Computed values

CaMgB2O5 [P21/c] | r²SCAN | Bader volume averaged over Ca sites: 11.7 Å^3 | Bader volume averaged over Mg sites: 4.6 Å^3 | Bader volume averaged over B sites: 1.5 Å^3 | Bader volume averaged over O sites: 14.4 Å^3
AuCu3-type UGe3 [Pm-3m] | r²SCAN | Bader volume averaged over U sites: 19.6 Å^3 | Bader volume averaged over Ge sites: 18.8 Å^3
LiMgVF6 [P4_2nm] | r2SCAN+U | Bader volume averaged over Li sites: 3.0 Å^3 | Bader volume averaged over Mg sites: 4.5 Å^3 | Bader volume averaged over V sites: 7.8 Å^3 | Bader volume averaged over F sites: 13.6 Å^3
Sr2BiF2 [I4/mmm] | r²SCAN | Bader volume averaged over Sr sites: 18.5 Å^3 | Bader volume averaged over Bi sites: 52.4 Å^3 | Bader volume averaged over F sites: 14.8 Å^3